Computed values

Crystal; Functional; Remark; Result
ZnF₂(100) covered by InSb(110); r2SCAN+rVV10; -; "work per unit area to separate the interface into two free surfaces 0.539 J m-2; smallest cross-interface atomic separation 2.27 Å; interface dipole (ID) -0.898 eV"
CuGaSe₂(101) covered by ZnSe(110), lattice match 2; r2SCAN+rVV10; -; "work per unit area to separate the interface into two free surfaces 0.331 J m-2; smallest cross-interface atomic separation 2.32 Å; interface dipole (ID) 0.0383 eV"
Bi(0001) covered by CoS₂(100); r2SCAN+rVV10; -; "work per unit area to separate the interface into two free surfaces 0.46 J m-2; smallest cross-interface atomic separation 3.04 Å; contact potential Vc 0.55 eV"
TlI(010) covered by Bi₁₂GeO₂₀(110); r2SCAN+rVV10; -; "work per unit area to separate the interface into two free surfaces 0.36 J m-2; smallest cross-interface atomic separation 2.62 Å; interface dipole (ID) -0.50 eV"
Pnnm CuSe2(010) on Pm-3m TbHg(110); r2SCAN+rVV10; -; "work per unit area to separate the interface into two free surfaces 3.22 J m-2; smallest cross-interface atomic separation 2.69 Å; contact potential Vc 1.52 eV"
Fm-3m Al(111) on P-31m PbSb2O6(10-11); r2SCAN+rVV10; this method failed a lab check: work of separation; work per unit area to separate the interface into two free surfaces 1.99 J m-2
KErTe₂(0001) covered by NaYS₂(0001); r2SCAN+rVV10; -; "work per unit area to separate the interface into two free surfaces 0.90 J m-2; smallest cross-interface atomic separation 3.00 Å; interface dipole (ID) 0.18 eV"
Xe(111) covered by PtSe₂(0001); r2SCAN+rVV10; this method failed a lab check: work of separation; work per unit area to separate the interface into two free surfaces 0.16 J m-2
I4/mmm In(110) on I41/amd LuVO4(110); r2SCAN+rVV10; this method failed a lab check: work of separation; work per unit area to separate the interface into two free surfaces 0.43 J m-2
rock salt-type BaO(110)–Cr(110) interface; r2SCAN+rVV10; this method failed a lab check: a work of adhesion's change between two substrates; "reversible work per unit area to separate the interface into two free surfaces 1.67 J m-2; work of adhesion Wad (at most 2γ_metal) 1.67 J m-2; equilibrium contact angle 118 degrees"
P42/nmc ZrO2(100) on Cmcm InPO4(011); r2SCAN+rVV10; -; "work per unit area to separate the interface into two free surfaces 1.15 J m-2; smallest cross-interface atomic separation 2.03 Å; interface dipole (ID) -1.26 eV"
Fm-3m NdSe(100) on Pmn21 Ag3PS4(100); r2SCAN+rVV10; this method failed a lab check: work of separation; work per unit area to separate the interface into two free surfaces 1.39 J m-2